First-principles data

Within r²SCAN+rVV10, melt-quenched amorphous In$_{19}$Ge$_{21}$Te$_{60}$ (at.%) (remark: a learned potential made the glass) is found to have a material density of 5.613 g/cc, an elastic modulus (E) of 25.367 GPa, an average coordination number of 3.063, a bond length (mean) of 2.803 angstrom and an energy of formation from the elements of -0.122 eV per atom.

a SbPS$_4$(110) slab [C222$_1$] (10.9-Å-thick slab) was studied in HSE06 (remark: doubtful: the cells may differ in a second way, such as a distortion that only some of them made, so their differences needn't come from the stated change), where its surface energy σ equals -0.20 J/m2.

SeO$_2$ [Pmc2$_1$] (uniaxial [010] strain of +1%) was studied in rVV10 (remark: doubtful: it relaxed to a cell whose proportions differ from the given one's by over 8%), where its lowest optical phonon frequency at Γ (imaginary shown as negative) equals 28.83 1/cm.

Within HSE06+D3, malayaite (CaSnSiO$_5$) is found to have a formation energy of -2.69 eV per atom.

Within r2SCAN, La$_3$Y$_2$Ga$_3$O$_{12}$ [Ia$\bar{3}$d] is found to have an electron band mass of 0.48 m_e.

Within r2SCAN, Ba2Sr [I4/mmm] is found to have an Im ε$_{inter}$ at ħω = 0.5 eV of 37, an Im ε$_{inter}$ at ħω = 0.75 eV of 27, an Im ε$_{inter}$ at ħω = 1 eV of 21, an Im ε$_{inter}$ at ħω = 1.25 eV of 15, an Im ε$_{inter}$ at ħω = 1.5 eV of 11 and an Im ε$_{inter}$ at ħω = 2 eV of 6.7.

W$_4$Ir$_5$Ga [P4/mmm] was studied in r2SCAN, where its ε$_1$ at 633 nm equals 5.4 and its imaginary part of the dielectric function at 633 nm equals 30.

Within r2SCAN, Sc$_6$GeP$_2$Te$_3$ [C2/m] is found to have an absorption cross section per unit volume of a small sphere in water from 400 to 700 nm of 13 μm²/μm³ and an absorption cross section per unit volume of a small sphere in water from 700 to 1350 nm of 6.2 μm²/μm³.

Li$_4$Pt$_3$Si [R32] was studied in r²SCAN+SOC (remark: The undoped crystal's own electrons and holes change the coefficient by 10 μV/K or more up to 10²¹ per cm³ at 300 K, up to 10²¹ at 600 K and up to 10²¹ at 900 K, and the second set's often at heavier doping and lower temperature too. Those values hang on the overlap, and on giving electrons and holes the same relaxation time. HSE06 gives these bands no gap), where its electrical conductivity per relaxation time σ/τ of the undoped material at room temperature equals 170 ×10¹⁸ per Ω m s, its electrical conductivity per relaxation time σ/τ of the undoped material at 600 K equals 170 ×10¹⁸ per Ω m s and its electrical conductivity per relaxation time σ/τ of the undoped material at 900 K equals 170 ×10¹⁸ per Ω m s.

Ta$_4$Ru$_5$Al [P4/mmm] was studied in r2SCAN, where its shear modulus G equals 93.9 GPa, its elastic modulus (E) equals 251 GPa, its Poisson's ratio ν equals 0.34, its D$_{calc}$ equals 13.7 g/cc, its bulk modulus of elasticity equals 258 GPa and its universal anisotropy index A^U equals 0.19.

Zr$_3$Au$_2$ [P4/mmm] was studied in r2SCAN, where its Im ε$_{inter}$ at ħω = 3 eV equals 9.9 and its Im ε$_{inter}$ at ħω = 5 eV equals 8.6.

VPt$_4$Zn$_3$ [P4/mmm] was studied in r2SCAN, where its logarithmic volume derivative of the magnetic moment equals 1.86 and its bulk modulus of elasticity equals 198 GPa.